DFT results

compound; symmetry; case; functional; remark; result
cubic MnFe2Sb; Fm-3m, cubic; -; r²SCAN; -; "logarithmic volume derivative of the magnetic moment 1.09; bulk modulus (K) 114 GPa"
monoclinic Al2Zn2Au5(010) surface; C2/m, monoclinic; 6.5 Å thick; r²SCAN; -; work function φ 4.68 eV
cubic Zn2V3N; P4_132, cubic; -; r²SCAN; -; "principal EFG component Vzz at the V site 6.50 ×10²¹ V/m²; EFG asymmetry (V) 0.27; magnitude of e²qQ/h at the V site 8.18 MHz; frequency of the uppermost V NQR line 1.74 MHz; principal EFG component Vzz at the Zn site -1.87 ×10²¹ V/m²; EFG asymmetry (Zn) 0.00"
monoclinic Rh2Ba6AsBr3; C2/m, monoclinic; -; r²SCAN+rVV10 shifted to the HSE06 gap; -; "static refractive index n(0) 2.89; ε_inf 8.37; RI at 589 nm 3.31; Δn (long-wavelength limit) 0.168; optical anisotropy Δn (589 nm) 0.206; lowest photon energy with direct absorption coefficient α_dir ≥ 1 μm⁻¹ 1.49 eV"
IrInGa2; Cmcm; -; r²SCAN; -; "mean atoms-in-molecules (AIM) charge on Ir -1.36 e; mean atoms-in-molecules (AIM) charge on In 0.69 e; mean atoms-in-molecules (AIM) charge on Ga 0.34 e"
rhombohedral AlB6P7; R3, rhombohedral; -; r²SCANh; -; calculated band-gap energy 2.00 eV
monoclinic Pd2Hf3Si4; C2/m, monoclinic; -; r²SCAN; -; ρλ product along the least favorable axis 28.3 ×10⁻¹⁶ Ω m²
trigonal Nb2Ta2CN; P3m1, trigonal; -; optB86b-vdW; -; atomic volume 13.7 Å³ per atom
Gd2C3; I-43d; -; r²SCAN; -; "mean Bader atomic volume of gadolinium 16.7 Å^3; mean Bader atomic volume of carbon 13.1 Å^3"
orthorhombic In4Ag5Sr2; Fmmm, orthorhombic; -; r²SCAN; -; "principal EFG component Vzz at the Sr site 3.58 ×10²¹ V/m²; EFG asymmetry (Sr) 0.43; magnitude of e²qQ/h at the Sr site 26.4 MHz; frequency of the uppermost Sr NQR line 4.34 MHz; principal EFG component Vzz at the In site -11.5 ×10²¹ V/m²; EFG asymmetry (In) 0.23"
monoclinic ZrTeSe4; P2/m, monoclinic; -; r²SCAN+rVV10; -; "centroid of the Zr-projected phonon DOS 137 1/cm; centroid of the Te-projected phonon DOS 106 1/cm; centroid of the Se-projected phonon DOS 134 1/cm"
InGa6P5As2; R3m; -0.75% uniaxial strain along [11-20]; PET-OMat-S (machine-learned potential); -; lowest Γ-point phonon frequency excluding acoustic modes (imaginary reported as negative) 32.87 1/cm
orthorhombic platinum monosilicide; -; single bismuth impurity atom; r²SCAN; "it replaces Si; with a chemical potential of -0.44 eV for the replaced atom"; heat of solution with respect to the pure elemental solute 2.18 eV
HoNiC2; Amm2; -; r²SCAN, from the optical spectrum; -; free-carrier plasma energy 3.27 eV
rhombohedral Ru2NiY4; R-3m, rhombohedral; -; r²SCAN; -; "imaginary part of the dielectric constant due to interband transitions at 3 eV 12; imaginary part of the dielectric constant due to interband transitions at 5 eV 8.9"
tetragonal CoNbTiSi2; I-4m2, tetragonal; at 5 GPa; SevenNet-0 (machine-learned potential); -; lowest Γ-point phonon frequency excluding acoustic modes (imaginary reported as negative) 30.02 1/cm